K2Pb3ThF12 (P-6), element: F | PET-MAD, harmonic, at constant volume, on a structure that the potential relaxed and DFT didn't | harmonic heat capacity at 298 K by a learned potential 416 J/(mol K)
Zr4C3Bi (P63/mmc) | a learned potential, harmonic, at constant volume, without any electrons' part, on a structure that the potential relaxed and DFT didn't | harmonic heat capacity at 298 K by a learned potential 160.8 J/(mol K)
Bi2PtO6 (P312) | PET-MAD, harmonic, at constant volume, on a structure that the potential relaxed and DFT didn't | harmonic heat capacity at 298 K by a learned potential 177.3 J/(mol K)
TiPd$_3$Si$_3$ (Cmcm, no. 63) | PET-MAD, harmonic, at constant volume, on a structure that the potential relaxed and DFT didn't | harmonic heat capacity at 298 K by a learned potential 157.5 J/(mol K)
Li$_3$SrN$_3$ (P1, no. 1) | a learned potential, harmonic, at constant volume, on a structure that the potential relaxed and DFT didn't | harmonic heat capacity at 298 K by a learned potential 135.1 J/(mol K)
SrMg$_2$Zn$_3$ (P6/mmm, no. 191) | a learned potential, harmonic, at constant volume, without any electrons' part, on a structure that the potential relaxed and DFT didn't | harmonic heat capacity at 298 K by a learned potential 143.4 J/(mol K)
BiCo$_2$GaO$_5$ (Pca2$_1$, no. 29) | PET-OMat, harmonic, at constant volume, on a structure that the potential relaxed and DFT didn't | harmonic heat capacity at 298 K by a learned potential 183.6 J/(mol K)
PtIn2GeS5 (Cmcm) | PET-MAD, harmonic, at constant volume, on a structure that the potential relaxed and DFT didn't | harmonic heat capacity at 298 K by a learned potential 204.3 J/(mol K)
LaAu$_3$Zn$_5$ (Pnma, no. 62) | PET-MAD, harmonic, at constant volume, on a structure that the potential relaxed and DFT didn't | harmonic heat capacity at 298 K by a learned potential 218.7 J/(mol K)
CoSnNb$_2$O$_8$ (Pmna, no. 53) | a learned potential, harmonic, at constant volume, without any electrons' part, on a structure that the potential relaxed and DFT didn't | harmonic heat capacity at 298 K by a learned potential 223 J/(mol K)
larnite (dicalcium silicate) (Ca2SiO4) | a learned potential, harmonic, at constant volume, without any electrons' part, on a structure that the potential relaxed and DFT didn't | harmonic heat capacity at 298 K by a learned potential 125.3 J/(mol K); vs experiment: heat capacity 30.69 cal/(mol K) (larnite, 298 K)
Ba$_3$LaFeTi$_3$O$_{12}$ (R3m, no. 160) | a learned potential, harmonic, at constant volume, on a structure that the potential relaxed and DFT didn't | harmonic heat capacity at 298 K by a learned potential 402 J/(mol K)